DFT results

| formula | space group | case | theory | remark | result |
|---|---|---|---|---|---|
| tetragonal terbium orthophosphate | - | - | BLYP | 4f levels left out | computed least direct gap 5.77 eV |
| KGaPo2 | I4/mcm | (101) surface, 11.0 Å film | PBEsol | - | surface electron affinity 3.54 eV |
| LuIn4 | P21/m | - | HSEsol | - | computed band gap 0.00 eV |
| BaAlH5 | Pna21 | holes | r2SCAN + spin-orbit coupling | - | Seebeck coefficient at 600 K (doping 1e+18 per cm³) 613 μV/K; Seebeck coefficient at 600 K (doping 1e+19 per cm³) 415 μV/K; Seebeck coefficient at 600 K (doping 1e+20 per cm³) 223 μV/K; Seebeck coefficient at 600 K (doping 1e+21 per cm³) 71 μV/K |
| CrPd8Au2 | C2/m | - | r2SCAN | - | states at Fermi level with spin-orbit coupling 1.12 per eV per atom |
| LaCuAl | P-62m, hexagonal | - | r2SCAN | - | field gradient Vzz (La) 10.4 ×10²¹ V/m²; field gradient's asymmetry (La) 0.40; quadrupole coupling size (La) 51.6 MHz; highest NQR line (La) 10.9 MHz; field gradient Vzz (Al) 0.61 ×10²¹ V/m²; field gradient's asymmetry (Al) 0.47 |
| NaBC | P-6m2, hexagonal | - | r2SCAN | - | volume 9.5 Å³ per atom |
| Na5Ho4Si4O16F | I-4, tetragonal | - | r2SCAN | - | largest n3r 1.63 pm/V; largest n3r over the permittivity along the field 0.13 pm/V |